formula & space group & functional & remark & result \\
\hline
AmTaO2N & Ama2 & r2SCAN & - & E above hull 13 meV/atom; cohesive energy of the solid 6.71 eV/atom; electronic density of states at the Fermi level N(E$_F$) 0.12 per eV per atom; bare Sommerfeld coefficient 1.35 mJ/(mol K²); mass per unit volume 12.11 g/cm^3; ΔE$_f$ with SOC -2.550 eV/atom \\
HfInGa$_2$ & I4/mmm & PET-MAD, harmonic, at constant volume, on a structure that the potential relaxed and DFT didn't & - & harmonic heat capacity at 298 K by a learned potential 96.4 J/(mol K) \\
LaMgCuGa & F$\bar{4}$3m & r2SCAN & - & E above hull 106 meV/atom; cohesive energy of the solid 3.43 eV/atom; electronic density of states at the Fermi level N(E$_F$) 0.41 per eV per atom; bare Sommerfeld coefficient 3.92 mJ/(mol K²); mass per unit volume 5.76 g/cm^3 \\
Ni$_2$IrSn$_4$ & C2/m & r2SCAN & - & E above hull 44 meV/atom; cohesive energy of the solid 4.41 eV/atom; electronic density of states at the Fermi level N(E$_F$) 0.46 per eV per atom; bare Sommerfeld coefficient 7.49 mJ/(mol K²); mass per unit volume 10.02 g/cm^3; ΔE$_f$ with SOC -0.195 eV/atom \\
MgNi$_7$ & Fm$\bar{3}$m & r2SCAN & - & E above hull 65 meV/atom; cohesive energy of the solid 4.28 eV/atom; electronic density of states at the Fermi level N(E$_F$) 0.96 per eV per atom; bare Sommerfeld coefficient 18.08 mJ/(mol K²); mass per unit volume 8.18 g/cm^3 \\
AgIn with Au on 2 of 10 Ag sites and Bi on 5 of 10 In sites & - & r2SCAN & it fails the test of stability & ΔV/V on formation from the elements -2.66 %; formation energy relative to the pure elements 0.0489 eV/atom; decomposition energy (compound minus competing phases) 0.16 eV/atom \\
AgZnGaS$_3$ & Cm & r2SCAN & - & mean atomic volume V$_{at}$ (T = 300 K) 21.05 Å³/atom; density ρ at T = 300 K 4.46 g/cm^3; static bulk modulus 71 GPa; inverse compressibility at 0 K 70 GPa; inverse compressibility at 300 K 69 GPa; constant-pressure heat capacity at 300 K 136.8 J/(mol K) \\
α-cristobalite-like carbon dioxide (CO2) & - & PBEsol & - & linear CTE α$_{avg}$ (300 K) 5.807 ppm/K; average Grüneisen parameter at 300 K 0.888; C$_p$ at 300 K 35.13 J/(mol K); S(298.15 K) 23.640 J/(mol K) \\
V$_6$MnSi & Pm$\bar{3}$ & r2SCAN & - & E above hull 30 meV/atom; cohesive energy of the solid 4.78 eV/atom; electronic density of states at the Fermi level N(E$_F$) 0.68 per eV per atom; bare Sommerfeld coefficient 12.88 mJ/(mol K²); mass per unit volume 6.29 g/cm^3 \\
ZrPtAl & P$\bar{6}$2m & r2SCAN & - & vibrational entropy S$_{vib}$ at T = 50 K 10.2 J/(mol K); vibrational entropy S$_{vib}$ at T = 100 K 33.3 J/(mol K); vibrational entropy S$_{vib}$ at T = 200 K 72.0 J/(mol K); vibrational entropy S$_{vib}$ at T = 298 K 98.7 J/(mol K); vibrational entropy S$_{vib}$ at T = 600 K 149.1 J/(mol K); vibrational entropy S$_{vib}$ at T = 1000 K 186.9 J/(mol K) \\
V$_3$B$_4$ & Immm & r2SCAN & - & vibrational entropy S$_{vib}$ at T = 50 K 0.7 J/(mol K); vibrational entropy S$_{vib}$ at T = 100 K 7.7 J/(mol K); vibrational entropy S$_{vib}$ at T = 200 K 39.2 J/(mol K); vibrational entropy S$_{vib}$ at T = 298 K 75.6 J/(mol K); vibrational entropy S$_{vib}$ at T = 600 K 169.4 J/(mol K); vibrational entropy S$_{vib}$ at T = 1000 K 250.6 J/(mol K) \\
MgBe$_2$As$_2$ & P$\bar{3}$m1 & r2SCAN & - & vibrational entropy S$_{vib}$ at T = 50 K 7.5 J/(mol K); vibrational entropy S$_{vib}$ at T = 100 K 32.0 J/(mol K); vibrational entropy S$_{vib}$ at T = 200 K 82.0 J/(mol K); vibrational entropy S$_{vib}$ at T = 298 K 121.5 J/(mol K); vibrational entropy S$_{vib}$ at T = 600 K 201.0 J/(mol K); vibrational entropy S$_{vib}$ at T = 1000 K 263.0 J/(mol K) \\
PdPt$_2$Cu$_5$ & I4/mmm & r2SCAN & - & E above hull 17 meV/atom; cohesive energy of the solid 4.51 eV/atom; electronic density of states at the Fermi level N(E$_F$) 0.28 per eV per atom; bare Sommerfeld coefficient 5.20 mJ/(mol K²); mass per unit volume 13.06 g/cm^3; ΔE$_f$ with SOC -0.131 eV/atom \\
Ca$_3$Zn$_3$Al$_8$ & Immm & r2SCAN & - & E above hull 86 meV/atom; cohesive energy of the solid 3.05 eV/atom; electronic density of states at the Fermi level N(E$_F$) 0.33 per eV per atom; bare Sommerfeld coefficient 10.9 mJ/(mol K²); mass per unit volume 3.23 g/cm^3 \\
WPd$_2$Pt$_3$ & P2/m & r2SCAN & - & E above hull 46 meV/atom; cohesive energy of the solid 5.71 eV/atom; electronic density of states at the Fermi level N(E$_F$) 0.75 per eV per atom; bare Sommerfeld coefficient 10.56 mJ/(mol K²); mass per unit volume 17.96 g/cm^3; ΔE$_f$ with SOC -0.163 eV/atom \\
AgInGa$_2$As$_2$S$_2$ & Pmc2$_1$ & r²SCAN, harmonic & - & upper bound over lower bound of the lowest forbidden phonon frequency range (DFT-r2SCAN, 1 if there is none) 1.06; DFT-r2SCAN zero point energy 32.7 meV/atom; r²SCAN-calculated S$_{vib}$ at 298 K 280.8 J/(mol K) \\